First-principles data

TaRbOCl4 (C2, #5) by r2SCAN+rVV10 shifted to the HSE06 gap => photon energy at which the direct absorption coefficient reaches 1 μm⁻¹ 4.38 eV, calculated E_onset − E_g 0.15 eV, photon energy at which the direct absorption coefficient reaches 10 μm⁻¹ 4.51 eV, linear absorption coefficient (direct transitions, 589 nm) 0.00 per μm, η_max of an ideal 0.5 μm thick solar cell (direct transitions only) 0.0 %
Ti6Sn2P (P-62m), (10-10) surface, ending in Ti over Sn by r²SCAN => E_vac − E_F 4.20 eV
CaZrO3(001) [Pnma]/CaP(10-10) [P-62m] interface by r2SCAN+rVV10 with HSE06 band edges => valence band offset E_v(CaZrO3) − E_v(CaP) -3.36 eV, conduction band offset E_c(CaZrO3) − E_c(CaP) 1.24 eV
Ti2ULi6N6 (P-31m, #162) by HSE => calculated E_g 0.91 eV
SnSe3 (P21/m, #11) by r2SCAN+rVV10 => PDOS(E_F) of tin 5s orbitals per eV per atom of Sn 0.050, PDOS(E_F) of tin 5p orbitals per eV per atom of Sn 0.049, PDOS(E_F) of selenium 4p orbitals per eV per atom of Se 0.14
ordered K0.5Na0.5C (Pnma, #62) by r²SCAN => bandgap (r2SCAN, SOC not included) 4.45 eV
Y2TiMnSi2 (P-4m2) by r²SCAN => atomic volume 20.0 Å³/atom
MgCa2O3 (P-3m1, #164), v_Ca by r2SCAN with HSE06 band edges => E(−/2−) - E_VBM 1.55 eV, E_CBM - E(−/2−) 4.18 eV
Zr7Sr2O16 (R-3, #148), Zr_Sr by HSE => E(2+/0) - E_VBM 4.36 eV, E_CBM - E(2+/0) 1.30 eV
Sc3Pd2 (P4/mbm) by r²SCAN => PDOS(E_F) of scandium 3d orbitals per eV per atom of Sc 0.82, PDOS(E_F) of palladium 4d orbitals per eV per atom of Pd 0.10
BeO(10-10) [P63mc]/Rb2CaH4(001) [I4/mmm] interface by r2SCAN+rVV10 with HSE06 band edges => valence band offset E_v(BeO) − E_v(Rb2CaH4) -1.15 eV, conduction band offset E_c(BeO) − E_c(Rb2CaH4) 4.02 eV
RuMn2Cr (Fm-3m, #225) by r2SCAN + spin-orbit coupling => spin magnetization 0.86 T
Rh2ErB2C (I4/mmm, #139) by r²SCAN => unscreened plasma energy of the conduction electrons 4.77 eV, minimum unscreened plasma energy over polarizations 4.42 eV, ħω of the lowest plasmon 14.75 eV, total solar absorptance of an opaque surface 45 %, light transmittance τ_v of a 10 nm layer 25 %, width of the hyperbolic region 0.00 eV
SrBa2Sb2 (P4/mbm, #127) by r2SCAN+rVV10 => total solar absorptance of an opaque surface 67 %, light transmittance τ_v of a 10 nm layer 42 %, width of the hyperbolic region 0.00 eV, average interband ε₂ between 800 and 2500 nm 5.2
CaAl2Si2-type Mg2BaAs2 (P-3m1, #164), As_i, at the chemical potential limit most favorable to the defect by r2SCAN+rVV10 with HSE06 band edges (remark: further charges may be stable) => formation energy E_f of the defect with charge +3 for a Fermi level at the top of the valence band 0.86 eV, formation energy E_f of the defect with charge +2 for a Fermi level at the top of the valence band 1.12 eV, formation energy E_f of the defect with charge +1 for a Fermi level at the top of the valence band 1.53 eV, formation energy E_f of the defect with charge 0 for a Fermi level at the top of the valence band 2.44 eV, formation energy E_f of the defect with charge -1 for a Fermi level at the top of the valence band 3.60 eV, formation energy E_f of the defect with charge -2 for a Fermi level at the top of the valence band 5.32 eV
ZrInSe2 (P-3m1, #164) by r2SCAN+rVV10 => E_form -1.13 eV per atom
Np2AcK3Se6 (C2/m, #12), 237Np Mössbauer spectrum by r2SCAN+rVV10 => Np isomer shift δ (vs. NpAl2) 24 mm/s
SnHgNa2Se4 (I-42m, #121) by DFT-LDA (remark: doubtful) => reciprocal of the direction-averaged inverse hole effective mass 0.629 m0
Y2LaSb3 (Immm, #71) by r2SCAN+rVV10 => shortest Y–Sb bond length 3.10 Å, shortest La–Sb bond length 3.16 Å
NiSr (P63/mmc, #194) by r2SCAN+rVV10 => d_NN(Ni–Ni) 2.34 Å, shortest Sr–Ni bond length 3.08 Å
Pd3Y4Ge (Pmm2, #25) by MS1 => near-Fermi-level density of states (DOS, window half-width ≈ 0.4 eV) 0.664 states/eV per atom
GdPt2AlSi (P4/nmm) by r²SCAN => Drude plasma frequency 4.11 eV, r.m.s. Fermi speed 4.64 ×10⁵ m/s, ρ_0λ product 14.6 ×10⁻¹⁶ Ω m², smallest principal plasma frequency 3.25 eV, largest principal plasma frequency 4.48 eV, resistivity scaling figure of merit ρλ for the best axis 12.3 ×10⁻¹⁶ Ω m²
Mg3Sr2 (Fdd2, #43) by r²SCAN (remark: metallic, and in good metals electrons carry most of the heat) => bulk-to-shear modulus ratio 2.23, P-wave velocity V_P 3.92 km/s, shear sound velocity 2.08 km/s, average speed of sound 2.32 km/s, Debye temperature 210 K, minimum lattice thermal conductivity 0.42 W/(m·K)
HoTm5N6 (C2/m) by r²SCAN => conduction-band density-of-states effective mass 0.59 m0, CB effective density of states at 300 K 1.1e+19 cm^-3, CB1–CB2 separation 1.62 eV, hole effective mass 0.47 m0, hole density-of-states effective mass 1.1 m0, effective density of states in the valence band at 300 K 3.1e+19 cm^-3
V2MnSe4 (C2/m, #12), (20-1) slab, Se termination above VSe, from the bulk band edges by HSE => E_vac − E_VBM 5.69 eV
Ru(0001) [P63/mmc]/Sc2O2S(0001) [P63/mmc] stack by r2SCAN+rVV10 => minimum distance across the interface d_min 2.18 Å, interface dipole 1.22 eV
TlAgSe2 (R-3m, #166) by DFT-LDA => E_form -0.16 eV per atom
Pt2MgLaP2 (P-3m1, #164) by r²SCAN => compression modulus 114 GPa
monoclinic aluminum niobate, shear strain of +1.5% between the [100] and [010] directions by HSE06+BSE => binding energy E_b of the lowest-energy direct exciton 1.104 eV, spectral position of the lowest-energy bright exciton 4.531 eV, BSE refractive index at 589 nm 2.075
FrGdSe4 (P4/nbm) by r2SCAN+rVV10 => conduction-band density-of-states effective mass 1.9 m0, CB effective density of states at 300 K 6.7e+19 cm^-3, separation between the lowest conduction band and the next one of the same spin 0.25 eV, hole effective mass 0.53 m0, hole density-of-states effective mass 1.3 m0, effective density of states in the valence band at 300 K 3.7e+19 cm^-3
Ti4Mn (I4/m) by r²SCAN => compression modulus 131 GPa
magnesium titanate (MgTiO3) (I4/mcm, #140) by r²SCAN => theoretical density 3.84 g/cm3 [experiment: MgTiO3 (hexagonal, R-3): density = 4 g/cm³ (approximate)]